Computed values

- Sr2RhCu [Amm2]: DFT-r2SCAN energy above the hull (EAH) 38 meV/atom, atomisation energy per atom 3.41 eV/atom, Fermi-level density of states 0.37 per eV per atom, γ$_{bare}$ 3.44 mJ/(mol K²), density 5.29 g cm⁻³
- NbNi$_{14}$Sb [No. 123]: DFT-r2SCAN energy above the hull (EAH) 60 meV/atom, atomisation energy per atom 4.67 eV/atom, Fermi-level density of states 1.20 per eV per atom, γ$_{bare}$ 45.1 mJ/(mol K²), density 9.41 g cm⁻³, ΔE$_{f}$ with SOC -0.042 eV/atom
- Sc$_{4}$IrGa$_{12}$ [No. 229]: DFT-r2SCAN energy above the hull (EAH) 14 meV/atom, atomisation energy per atom 3.93 eV/atom, Fermi-level density of states 0.27 per eV per atom, γ$_{bare}$ 10.7 mJ/(mol K²), density 6.97 g cm⁻³, ΔE$_{f}$ with SOC -0.562 eV/atom
- Ca$_{2}$Pd$_{4}$AgSb$_{3}$ [No. 115]: PBEsol+DMFT γ 12.06 mJ/(mol K²)
- ordered Mn$_{5}$Ge$_{1.5}$Si$_{1.5}$ [No. 189]: r2SCAN, harmonic, at constant volume harmonic heat capacity at 298 K by r2SCAN 180.0 J/(mol K)
- La$_{8}$Ge$_{5}$S [No. 82], element: S: r2SCAN, harmonic, at constant volume harmonic heat capacity at 298 K by r2SCAN 340 J/(mol K)
- Ca4Al5Si6 [Cmc21]: DFT-r2SCAN energy above the hull (EAH) 56 meV/atom, atomisation energy per atom 3.97 eV/atom, Fermi-level density of states 0.20 per eV per atom, γ$_{bare}$ 6.9 mJ/(mol K²), density 2.46 g cm⁻³
- Hf2ZrNbN4 [I-4m2]: PBEsol+DMFT γ 7.664 mJ/(mol K²)
- Ti$_{6}$AlGaC$_{2}$ [No. 225]: PBEsol+DMFT γ 15.11 mJ/(mol K²)
- LuCo$_{2}$Ge$_{2}$ [No. 69]: PBEsol+DMFT γ 9.005 mJ/(mol K²)
- W$_{2}$IrPt [No. 123]: DFT-PBEsol lowest optical phonon frequency at Γ (imaginary shown as negative) 95.44 1/cm, direction-averaged CLTE at 300 K 6.167 ppm/°C, linear thermal expansion coefficient perpendicular to the c axis at 300 K 6.422 ppm/°C, linear thermal expansivity along c at 300 K 5.657 ppm/°C, thermodynamic Grüneisen parameter γ$_{th}$ at 300 K 2.385, constant-pressure heat capacity at 300 K 98.48 J/(mol K)
- La5Zn2In5 [C2/m]: DFT-r2SCAN energy above the hull (EAH) 59 meV/atom, atomisation energy per atom 3.45 eV/atom, Fermi-level density of states 0.45 per eV per atom, γ$_{bare}$ 12.8 mJ/(mol K²), density 6.84 g cm⁻³
- tetragonal Na$_{3}$PO$_{4}$: DFT-r2SCAN entropy of lattice vibrations at 50 K 11.2 J/(mol K), entropy of lattice vibrations at 100 K 45.6 J/(mol K), entropy of lattice vibrations at 200 K 114.4 J/(mol K), entropy of lattice vibrations at 298 K 168.8 J/(mol K), entropy of lattice vibrations at 600 K 284.8 J/(mol K), entropy of lattice vibrations at 1000 K 380.0 J/(mol K); vs experiment: standard entropy = 41.54 cal/(mol K) (298.15 K, adiabatic calorimetry)
- La$_{5}$Cu [No. 123]: DFT-r2SCAN energy above the hull (EAH) 10 meV/atom, atomisation energy per atom 3.97 eV/atom, Fermi-level density of states 1.25 per eV per atom, γ$_{bare}$ 17.70 mJ/(mol K²), density 6.27 g cm⁻³
- CoRuP [No. 129]: DFT-r2SCAN energy above the hull (EAH) 34 meV/atom, atomisation energy per atom 5.26 eV/atom, Fermi-level density of states 0.29 per eV per atom, γ$_{bare}$ 2.04 mJ/(mol K²), density 8.93 g cm⁻³
- Y4Al2O9 [P21/c]: DFT-r2SCAN entropy of lattice vibrations at 50 K 15 J/(mol K), entropy of lattice vibrations at 100 K 63 J/(mol K), entropy of lattice vibrations at 200 K 178 J/(mol K), entropy of lattice vibrations at 298 K 279 J/(mol K), entropy of lattice vibrations at 600 K 499 J/(mol K), entropy of lattice vibrations at 1000 K 681 J/(mol K)
- LiNbO3-type MgTiO$_{3}$: DFT-r2SCAN entropy of lattice vibrations at 50 K 1.5 J/(mol K), entropy of lattice vibrations at 100 K 10.0 J/(mol K), entropy of lattice vibrations at 200 K 42.0 J/(mol K), entropy of lattice vibrations at 298 K 74.0 J/(mol K), entropy of lattice vibrations at 600 K 147.0 J/(mol K), entropy of lattice vibrations at 1000 K 207.0 J/(mol K); vs experiment: MgTiO3 (R-3): standard entropy = 74.52 J/(mol K) (298 K)
- Ba$_{3}$In$_{2}$Ga$_{4}$ [No. 156]: DFT-r2SCAN energy above the hull (EAH) 52 meV/atom, atomisation energy per atom 3.02 eV/atom, Fermi-level density of states 0.39 per eV per atom, γ$_{bare}$ 8.37 mJ/(mol K²), density 5.39 g cm⁻³
- SrNi2Al9 [P6/mmm]: DFT-r2SCAN energy above the hull (EAH) 0.0 meV/atom, atomisation energy per atom 4.00 eV/atom, Fermi-level density of states 0.30 per eV per atom, γ$_{bare}$ 8.5 mJ/(mol K²), density 3.54 g cm⁻³
- ZrPdNiSn [No. 216]: PBEsol+DMFT γ 5.244 mJ/(mol K²)
- Fe$_{2}$Co$_{5}$Ir [No. 139]: DFT-r2SCAN energy above the hull (EAH) 22 meV/atom, atomisation energy per atom 5.10 eV/atom, Fermi-level density of states 0.64 per eV per atom, γ$_{bare}$ 12.08 mJ/(mol K²), density 10.63 g cm⁻³, ΔE$_{f}$ with SOC -0.091 eV/atom
- TiWRhGa [No. 44]: PBEsol+DMFT γ 12.124 mJ/(mol K²)
- melt-quenched amorphous 88HfO$_{2}$–12MgO (mol%): r2SCAN+rVV10 (remark: a learned potential made the glass) vibrational entropy at 300 K 2.42 k_B per atom, ZPVE 67.7 meV/atom
- ScCo$_{3}$Al$_{2}$ [No. 123]: PBEsol+DMFT γ 7.992 mJ/(mol K²)
- InTi4S8 [F-43m]: DFT-r2SCAN energy above the hull (EAH) 2 meV/atom, atomisation energy per atom 4.88 eV/atom, Fermi-level density of states 0.13 per eV per atom, γ$_{bare}$ 4.0 mJ/(mol K²), density 3.54 g cm⁻³
- Ba$_{12}$Rh$_{5}$Ag [No. 12]: r2SCAN+rVV10 energy above the hull (EAH) 40 meV/atom, atomisation energy per atom 3.44 eV/atom, Fermi-level density of states 0.72 per eV per atom, γ$_{bare}$ 30.6 mJ/(mol K²), density 4.92 g cm⁻³
- CuSnSbS$_{4}$ [No. 74]: DFT-r2SCAN constant-volume heat capacity (Cv, 50 K) 52.5 J/(mol K), constant-volume heat capacity (Cv, 100 K) 107.8 J/(mol K), constant-volume heat capacity (Cv, 200 K) 150.5 J/(mol K), constant-volume heat capacity (Cv, 298 K) 163.1 J/(mol K), constant-volume heat capacity (Cv, 600 K) 171.5 J/(mol K), constant-volume heat capacity (Cv, 1000 K) 173.6 J/(mol K)
- NaAgInCl$_{6}$ [No. 149]: r2SCAN+rVV10 energy above the hull (EAH) 33 meV/atom, atomisation energy per atom 2.93 eV/atom, Fermi-level density of states 0.67 per eV per atom, γ$_{bare}$ 14.13 mJ/(mol K²), density 3.45 g cm⁻³
- Mg$_{3}$NiIn [No. 12]: DFT-r2SCAN energy above the hull (EAH) 97 meV/atom, atomisation energy per atom 2.49 eV/atom, Fermi-level density of states 0.34 per eV per atom, γ$_{bare}$ 4.05 mJ/(mol K²), density 3.87 g cm⁻³
- K$_{3}$TmOs$_{2}$O$_{9}$ [No. 164]: DFT-r2SCAN energy above the hull (EAH) 0.0 meV/atom, Fermi-level density of states 0.27 per eV per atom, γ$_{bare}$ 9.4 mJ/(mol K²), density 7.00 g cm⁻³, total magnetic moment without the 4f contribution 0.00 μB per formula unit, ΔE$_{f}$ with SOC -1.939 eV/atom
- BaPd$_{3}$Cu$_{2}$ [No. 191]: DFT-r2SCAN energy above the hull (EAH) 0.0 meV/atom, atomisation energy per atom 4.07 eV/atom, Fermi-level density of states 0.31 per eV per atom, γ$_{bare}$ 4.38 mJ/(mol K²), density 8.91 g cm⁻³
- LaNi$_{2}$Zn$_{3}$ [No. 191]: DFT-r2SCAN energy above the hull (EAH) 14 meV/atom, atomisation energy per atom 3.30 eV/atom, Fermi-level density of states 0.67 per eV per atom, γ$_{bare}$ 9.42 mJ/(mol K²), density 7.76 g cm⁻³